monoclinic Na3BiO4 in P2/c, No. 13
functional: r2SCAN+rVV10
formation energy ΔEcp relative to the most competing phases: -89 meV/atom

Y3AsTe2Cl2 in Cmmm
functional: r2SCAN+rVV10
formation energy ΔEcp relative to the most competing phases: 45 meV/atom

cubic Zr4BN3 in Pm-3m, No. 221
functional: r²SCAN
formation energy ΔEcp relative to the most competing phases: 13 meV/atom
total density of states (TDOS) at EF: 0.30 per eV per atom

tetragonal K2HgSnTe4 in I-42m, No. 121
functional: r2SCAN+rVV10
formation energy ΔEcp relative to the most competing phases: -24 meV/atom